Computed values

When ScPd₂Bi in No. 225 is calculated with DFT-r2SCAN, the colour CIELAB (L*) is 75, the colour CIELAB (a*) is 7, the colour CIELAB (b*) is 11 and the colour CIELAB (C*) is 13.
We ran r2SCAN+U on Zn₂TiWO₆ in No. 146 and found that its volume is 11 Å³ per atom.
We ran r2SCAN+rVV10 on LaYTe6 in Amm2 and found that its wavelength (dip in reflectance) is 470 nm and its reflectance (dip in reflectance) is 29 %.
When Dy₃GaO₆ in No. 36 is calculated with DFT-r2SCAN, the lattice thermal conductivity in its best direction at 300 K by the Boltzmann equation in r2SCAN is 7.29 W/(m K).
When ScPt₂Ga₄ in No. 166 is calculated with DFT-r2SCAN, the resistivity at 300 K is 17 μΩ cm.
When BaSrCuP2 in Cmc21 (+2% biaxial strain in the (001) plane) is calculated with DFT-r2SCAN, the density of states within about 0.2 eV of the Fermi level is 0.592 states/eV per atom, the energy relative to the unstrained cell is 4.854 meV/atom and the mean in-plane stress, positive in tension is 1.427 GPa.
We ran DFT-r2SCAN on NbVRh2 in P4/mmm and found that its states at the Fermi level per eV per atom of its element (Nb 4d) is 0.65, its states at the Fermi level per eV per atom of its element (V 3d) is 0.81 and its states at the Fermi level per eV per atom of its element (Rh 4d) is 0.26.
When K₃OCl in No. 62 is calculated with r2SCAN+rVV10 and r2SCAN, the strongest infrared line is 250 cm-1, the strongest infrared line's intensity is 271 km/mol, the total infrared intensity is 1208 km/mol and the highest polar longitudinal frequency is 350 cm-1.
We ran r2SCAN+rVV10 on C₁₀H₂₀O₂ in No. 4 and found that its hole mass (along b) is 19 m_e and its hole mass (at 4° from a) is 21 m_e.
We ran DFT-r2SCAN on Sc₆MgNi₂ in No. 71 and found that its permittivity at 633 nm (ε1) is -3.4 and its permittivity at 633 nm (ε2) is 16.
We ran DFT-PBEsol on hexagonal MnCoGe (+0.8% (10-10) biaxial strain) (remark: without LO-TO splitting) and found that its highest zone-center phonon frequency is 301 cm⁻¹.
Experiment gives UO2 (Fm-3m) a formation enthalpy of -1085 kJ/mol, or -3.7484 eV/atom (uraninite, 298.15 K, combustion calorimetry). We ran HSE06+D3 on UO2 in Fm-3m and found that its formation energy is -3.7 eV per atom.
When BaInIO₆ in No. 149 (T = 600 K) is calculated with DFT-r2SCAN, the cubic forces at classical thermal displacements percent of harmonic is 19, the four phonon percent of heat carrying phonons scattering is 15 and the tunnelling percent of conductivity is 11.
We ran r2SCAN+rVV10 on neutral Va(In) in Ir₃InB in No. 221 (periodic cell with 40 atoms) and found that its density of states within about 0.4 eV of the Fermi level is 0.405 states/eV per atom.
We ran DFT-r2SCAN on Nb₂RhGa₃ in No. 194 and found that its electrons per atom (filled shells, Ga 4p) is 2.2 and its band centre from the Fermi level (filled shells, Ga 4p) is -3.97 eV.
We ran DFT-r2SCAN on Cd₂Sb₂O₇ in No. 227 and found that its bulk over shear modulus is 1.90, its longitudinal sound speed is 6.56 km/s, its transverse sound speed is 3.65 km/s, its mean sound speed is 4.06 km/s, its Debye temperature is 522 K and its minimum lattice thermal conductivity is 1.4 W/(m K).
When CrTi₂S₆ in No. 12 (T = 300 K) is calculated with r2SCAN+rVV10, the median speed (heat carriers along the worst direction) is 1.9 km/s and the median lifetime (heat carriers along the worst direction) is 21 ps.
We ran optB88-vdW on BaZrIr in P4/nmm and found that its density of states within about 0.2 eV of the Fermi level is 1.002 states/eV per atom.
We ran r2SCAN+rVV10 with HSE06 band edges on the Ag(111)/SnNb₂O₆(100) interface (remark: this method failed a lab check: a barrier's change between two metals on one substrate) and found that its electron barrier is 0.605 eV and its hole barrier is 1.88 eV.
We ran DFT-r2SCAN on Ni₄IrPt₃ in No. 12 and found that its sizes of spin moments (with spin-orbit coupling, Ni) is 0.91 μB, its sizes of spin moments (with spin-orbit coupling, Ir) is 0.78 μB, its sizes of spin moments (with spin-orbit coupling, Pt) is 0.36 μB and its net spin moment (with spin-orbit coupling) is 5.24 μB per formula unit.
When Al₂Ga₂N₃As in No. 156 (-3.6% strain applied along the [0001] axis) is calculated with DFT-HSE06, the calculated band gap is 0.0 eV.
When farringtonite Mg3(PO4)2 in P21/c (at 300 K) is calculated with DFT-r2SCAN, the frequency below which heat is carried (50%) is 84 cm-1 and the frequency below which heat is carried (90%) is 194 cm-1.
We ran DFT-r2SCAN on Ag₂HfIrO₅ in No. 31 and found that its largest atomic moment is 0.66 μB, its magnetisation is 0.00 T, its size of the spin polarisation at Fermi level is 0.00 % and its lead of parallel spins over the best other order is -54 meV per magnetic atom.
When LiTl₄Np₃Te₈ in No. 166 is calculated with r2SCAN+rVV10, the field gradient Vzz (Li) is 0.00 ×10²¹ V/m².
We ran r2SCAN+rVV10 on the Ca₃GeO(121)/Ge(110) interface and found that its work of separation is 1.71 J/m² and its shortest distance across is 2.33 Å.
When HfTiS4 in P2/m is calculated with r2SCAN+rVV10, the mean electron effective mass is 0.78 electron masses.
We ran DFT-r2SCAN on VRh₆Sb in No. 123 and found that its elastic constant (C11) is 388 GPa, its elastic constant (C12) is 186 GPa, its elastic constant (C13) is 178 GPa, its elastic constant (C33) is 358 GPa, its elastic constant (C44) is 137 GPa and its elastic constant (C66) is 172 GPa.
We ran DFT-r2SCAN on SrCa₂Pd₆PtB₂ in No. 166 and found that its field gradient Vzz (Sr) is 10.4 ×10²¹ V/m², its field gradient's asymmetry (Sr) is 0.00, its quadrupole coupling size (Sr) is 76.8 MHz, its highest NQR line (Sr) is 12.8 MHz, its field gradient Vzz (Ca) is -0.29 ×10²¹ V/m² and its field gradient's asymmetry (Ca) is 0.00.
When La₂Pt₄AsP₃ in No. 115 is calculated with DFT-r2SCAN, the mean Bader charge (La) is 1.68 e, the mean Bader charge (Pt) is -0.65 e, the mean Bader charge (As) is -0.02 e and the mean Bader charge (P) is -0.24 e.
When Hg₃Zn₅S₆Te₂ in No. 156 (+0.5% strain applied along the [0001] axis) is calculated with DFT-r2SCAN (remark: doubtful: the gap is so narrow that the bands may be crossed or inverted), the calculated smallest direct gap is 0.083 eV.
We ran DFT-r2SCAN on YHf2ZrN4 in Imma and found that its states at the Fermi level is 0.25 per eV per atom.
When Ca3Pd9GeB2 in P-3m1 is calculated with DFT-r2SCAN, the interband ε2 (3 eV) is 8.8 and the interband ε2 (5 eV) is 4.6.